* bixbyite Y₂O₃: r2SCAN, harmonic, at constant volume harmonic heat capacity at 298 K by r2SCAN 100.5 J/(mol K); vs measured: heat capacity 102 J/(mol K) (298 K)
* NbN (P6̄2m): r2SCAN, harmonic, at constant volume harmonic heat capacity at 298 K by r2SCAN 35.4 J/(mol K); vs measured: NbN (phase not stated): heat capacity 38.99 J/(mol K) (298.15 K)
* BaS₂ (I4/mcm), element: Ba: r2SCAN, harmonic, at constant volume harmonic heat capacity at 298 K by r2SCAN 69.6 J/(mol K)
* LuTi₂N (Cmmm): r2SCAN, harmonic, at constant volume harmonic heat capacity at 298 K by r2SCAN 84.8 J/(mol K)
* Rb₄O (Cmmm): r2SCAN+rVV10, harmonic, at constant volume harmonic heat capacity at 298 K by r2SCAN 122.0 J/(mol K)
* KCu₃As₂ (C2/m): r2SCAN+rVV10, harmonic, at constant volume harmonic heat capacity at 298 K by r2SCAN 143.4 J/(mol K)
* SrPd (Cmcm): r2SCAN, harmonic, at constant volume harmonic heat capacity at 298 K by r2SCAN 49.0 J/(mol K)
* MgZnTe₂ (Pmn2₁): r2SCAN+rVV10, harmonic, at constant volume harmonic heat capacity at 298 K by r2SCAN 94.8 J/(mol K)
* Au3Cd (Pm-3m): r2SCAN, harmonic, at constant volume harmonic heat capacity at 298 K by r2SCAN 98.4 J/(mol K)
* Ca₃Fe₂O₇ (P2₁): r2SCAN, harmonic, at constant volume harmonic heat capacity at 298 K by r2SCAN 244 J/(mol K)
* Ba₂SnS₄ (P2₁/c): r2SCAN, harmonic, at constant volume harmonic heat capacity at 298 K by r2SCAN 163.1 J/(mol K)
* Ti₈OsCu₂Te (C2/m), element: Cu: r2SCAN+rVV10, harmonic, at constant volume harmonic heat capacity at 298 K by r2SCAN 276 J/(mol K)
* tetragonal Y₂Ge₂O₇: r2SCAN, harmonic, at constant volume harmonic heat capacity at 298 K by r2SCAN 205 J/(mol K)
* ThPdAl₃ (I4mm), element: Al: r2SCAN, harmonic, at constant volume harmonic heat capacity at 298 K by r2SCAN 113.5 J/(mol K)
* anti-bixbyite Mg₃N₂: r2SCAN, harmonic, at constant volume harmonic heat capacity at 298 K by r2SCAN 92.0 J/(mol K); vs measured: heat capacity 104.6 J/(mol K) (298 K)
* Ag₂HgGeS₄ (Pc): r2SCAN+rVV10, harmonic, at constant volume harmonic heat capacity at 298 K by r2SCAN 184.0 J/(mol K)
* CaB₂C₂ (I4/mcm): r2SCAN+rVV10, harmonic, at constant volume harmonic heat capacity at 298 K by r2SCAN 67.5 J/(mol K)
* Ta₃Ni₂ (I4/mmm): r2SCAN, harmonic, at constant volume harmonic heat capacity at 298 K by r2SCAN 119.0 J/(mol K)
* NiAs-type MgTe (P63/mmc): r2SCAN+rVV10, harmonic, at constant volume harmonic heat capacity at 298 K by r2SCAN 47.8 J/(mol K)
* La4As3S (Cmmm), element: S: r2SCAN, harmonic, at constant volume harmonic heat capacity at 298 K by r2SCAN 192.0 J/(mol K)
* Fe6GaAl (Cmmm): r2SCAN, harmonic, at constant volume harmonic heat capacity at 298 K by r2SCAN 180.0 J/(mol K)
* MgBeS₂ (I4̄2d): r2SCAN, harmonic, at constant volume harmonic heat capacity at 298 K by r2SCAN 80.8 J/(mol K)
* half-Heusler MgAuSn (F4̄3m): r2SCAN, harmonic, at constant volume harmonic heat capacity at 298 K by r2SCAN 71.7 J/(mol K)
* CaY₂Po₄ (C2/m): r2SCAN+rVV10, harmonic, at constant volume harmonic heat capacity at 298 K by r2SCAN 170.8 J/(mol K)